DFT results

formula & symmetry & system & functional & remark & result & lab value \\
\hline
cubic Mn$_{4}$CaSb$_{12}$ & No. 204 & - & r2SCAN & - & largest spin moment within a sphere 3.61 μB; best other order less best altermagnet -36 meV per magnetic atom & - \\
ScIrZn2 & I4/mmm & - & PBEsol & - & resistivity times mean free path, ρλ (mean over directions) 12.31 10⁻¹⁶ Ω m²; resistivity times mean free path, ρλ (in the basal plane) 10.82 10⁻¹⁶ Ω m²; resistivity times mean free path, ρλ (along c) 16.98 10⁻¹⁶ Ω m²; Poisson's ratio (Hill average) 0.338; longitudinal speed of sound in a polycrystal 4.642 km/s; transverse speed of sound in a polycrystal 2.298 km/s & - \\
tetragonal Ga$_{4}$InAg$_{3}$La$_{2}$(112) surface & No. 115 & top layer Ag, then Ga & r2SCAN & - & outer atoms move out from slab middle (Ag) -0.31 Å & - \\
trigonal SnWS$_{4}$ & No. 164 & - & HSE06+D3(BJ) & - & theoretical widest gap near the Fermi level 0.331 eV; theoretical gap between filled and empty levels 0.331 eV & - \\
rhombohedral titanium(IV) sulfate & No. 146 & - & r2SCAN & - & formation energy -1.85 eV per atom & - \\
pyrite-type magnesium ditelluride & No. 205 & point defect $\mathrm{I_{Te}}$, Δμ at the growth limit of lowest defect ΔH$_{f}$ & r2SCAN+rVV10 with HSE06 band edges & - & formation energy with Fermi level in mid gap 1.25 eV & - \\
tetragonal MnNb$_{8}$ & No. 139 & - & SevenNet-0 (machine-learned potential) & - & formation energy 0.02 eV per atom & - \\
trigonal Mn$_{3}$MoSi$_{2}$C$_{2}$ & No. 156 & - & r2SCAN & - & formation energy -0.09 eV per atom & - \\
orthorhombic GaBaF$_{5}$ & No. 19 & point defect $\mathrm{Mg_{Ga}}$ & HSE06 & further charges may be stable & transition level above valence band (+1/0) 1.10 eV; transition level below conduction band (+1/0) 7.44 eV; transition level above valence band (0/-1) 1.71 eV; transition level below conduction band (0/-1) 6.83 eV & - \\
cryolite-type potassium hexafluoroyttrate & No. 14 & - & PBE & without LO-TO splitting & highest zone-center phonon 443 cm⁻¹ & - \\
CaMg2Ti2O7 & Cmc21 & - & r2SCAN & - & nearest neighbours (Ti–O) 1.91 Å; nearest neighbours (Mg–O) 1.98 Å; nearest neighbours (Ca–O) 2.29 Å & - \\
AgCo4InSe8 & F-43m & - & HSE06 & - & lattice thermal conductivity in its best direction at 300 K by the Boltzmann equation in HSE06 8.43 W/(m K) & - \\
rhombohedral Ge$_{5}$S$_{2}$Se$_{2}$Te & No. 160 & - & SG4 & - & theoretical band gap 0.29 eV & - \\
orthorhombic Ru$_{3}$V$_{2}$Nb$_{3}$ & No. 38 & - & PBEsol & - & density of states within about 0.4 eV of the Fermi level 0.935 states/eV per atom; energy of mixing from V5Ru3 and Nb5Ru3 in the Cmmm structure 33.80 meV/atom & - \\
tetragonal MgScCa$_{2}$O & No. 123 & - & r2SCAN & - & field gradient Vzz (Ca) -1.15 ×10²¹ V/m²; field gradient's asymmetry (Ca) 0.95; quadrupole coupling size (Ca) 1.13 MHz; highest NQR line (Ca) 0.219 MHz; field gradient Vzz (Sc) -8.70 ×10²¹ V/m²; field gradient's asymmetry (Sc) 0.00 & - \\
Ti4Mo2C3As3 & C2/c & - & r2SCAN & - & mean Bader charge (Ti) 1.59 e; mean Bader charge (Mo) 1.11 e; mean Bader charge (C) -1.80 e; mean Bader charge (As) -1.06 e & - \\
tetragonal Sc$_{2}$Gd$_{2}$BaO$_{7}$ & No. 136 & - & r2SCAN & - & electrons per atom (filled shells, Ba 5p) 5.9; band centre from the valence band top (filled shells, Ba 5p) -10.68 eV; electrons per atom (filled shells, Gd 5d) 1.2; band centre from the valence band top (filled shells, Gd 5d) -2.15 eV; electrons per atom (filled shells, Gd 4f) 7.1; band centre from the valence band top (filled shells, Gd 4f) -2.30 eV & - \\
cubic PtNiPuU & No. 216 & - & r2SCAN & - & mean Bader charge (U) 1.06 e; mean Bader charge (Pu) 0.68 e; mean Bader charge (Ni) -0.38 e; mean Bader charge (Pt) -1.35 e & - \\
tetragonal bismuth copper oxyselenide & No. 129 & - & r2SCAN & - & isotropic shear modulus 32.8 GPa; isotropic Young's modulus 87.3 GPa; isotropic Poisson's ratio 0.332; elastic constant C13 61.6 GPa; elastic constant C33 107 GPa; elastic constant C44 25.1 GPa & Young's modulus 76.5 GPa (298 K), Poisson's ratio 0.25 (298 K) \\
orthorhombic Zn$_{5}$Ca$_{6}$Ge & No. 65 & - & r2SCAN & - & volume 24.2 Å³ per atom & - \\
NdCo3P2 & Pmmn & - & r2SCAN & - & states at the Fermi level 0.47 per eV per atom & - \\
monoclinic BiYBr$_{6}$ & No. 5 & - & r2SCAN+rVV10 & - & energy above hull 0.0 meV/atom; cohesive energy 3.45 eV/atom; density 4.63 g/cm³; formation energy with spin-orbit coupling -1.423 eV/atom & - \\
monoclinic YPm$_{2}$Li$_{3}$Te$_{6}$ & No. 12 & - & r2SCAN+rVV10 & - & electron density of states mass 1.0 m_e; effective density of conduction states at 300 K 2.7e+19 per cm³; distance to the next conduction band 0.38 eV; hole mass 0.54 m_e; hole density of states mass 1.1 m_e; effective density of valence states at 300 K 2.9e+19 per cm³ & - \\
ScTe4 & P4/mcc & - & r2SCAN & - & highest phonon energy 28 meV & - \\